At the r²SCAN level, Mn$_2$PrSi$_2$ in I4/mmm, No. 139 shows a rms displacement along one axis at 0 K (Pr) of 0.034 Å, a rms displacement along one axis at 0 K (Mn) of 0.044 Å and a rms displacement along one axis at 0 K (Si) of 0.049 Å.
According to GGA-PBEsol, a neutral V(Cd) center (site 2 of 6) in Cd6SSeTe4 in Cm (vs. pure elements, 24 atoms/cell) has a defect formation energy of 2.51 eV.
At the r²SCAN+rVV10 level, melt-quenched amorphous Te$_{35}$Ge$_{34}$Sb$_{31}$ (remark: a learned potential made the glass) shows a harmonic heat capacity (100 K) of 0.181 J/(g K), a harmonic heat capacity (150 K) of 0.206 J/(g K), a harmonic heat capacity (200 K) of 0.217 J/(g K), a harmonic heat capacity (250 K) of 0.222 J/(g K), a harmonic heat capacity (300 K) of 0.225 J/(g K) and a harmonic heat capacity (400 K) of 0.229 J/(g K).
According to r²SCAN+U, PuScTlBr$_6$ in P$\bar{3}$1c, No. 163 has an energy above hull of 38 meV/atom and a density of 4.89 g/cm³.